Computed values

Task: estimate the SevenNet-0 (machine-learned potential) result for CaMgGe4O10 [Pmc21].
Answer: cell volume (32 atoms) 348.6 Å³

Task: estimate the r2SCAN+rVV10 result for KZnScTe3 [Cmcm].
Answer: unit cell volume 728.9 Å³ and number of formula units Z 4

Task: estimate the r²SCAN result for BeZnS2 [Cm].
Answer: cell volume V (Z = 2) 135.6 Å³

Q: What does r²SCAN give for VGaRu2 [P4/mmm]?
A: The cell volume (4 atoms) is 53.41 Å³.

Task: estimate the MACE-MPA-0 (machine-learned potential) result for CaC2-type barium peroxide.
Answer: unit cell volume (Z = 2) 104.4 Å³ and volume per atom 17.41 Å³

Task: estimate the r²SCAN result for ordered Ba0.25Ca0.75O [Pm-3m].
Answer: cell volume (8 atoms) 129.1 Å³

Q: What does RPBE give for TlYS2 [R-3m]?
A: The unit-cell volume (hexagonal axes) is 332.3 Å³ and the number of atoms in the cell is 12.

Task: estimate the PBEsol result for lanthanum tantalate (LaTaO4) [P2/c].
Answer: unit cell volume 162.6 Å³ and number of atoms in the cell 12

Q: What does PBEsol give for HFeO2 [Cmcm] (remark: not the ground state; doubtful: the cell's symmetry or starting geometry may have kept it from a lower structure)?
A: The volume of the conventional unit cell (Z = 4) is 130.7 Å³ and the volume per atom is 8.166 Å³.

Task: estimate the r2SCAN+SOC result for V4C3 [Cmmm].
Answer: unit cell volume 138.0 Å³, number of formula units Z 2 and volume per atom 9.860 Å³

Q: What does rVV10 give for C8H6N2O2Te4 [P-1]?
A: The unit cell volume is 321.2 Å³ and the number of formula units Z is 1.

Task: estimate the MACE-MPA-0 (machine-learned potential) result for Cs2RbK2LiBi2 [R3m].
Answer: unit-cell volume (hexagonal axes, 24 atoms) 1050 Å³ and volume per atom 43.75 Å³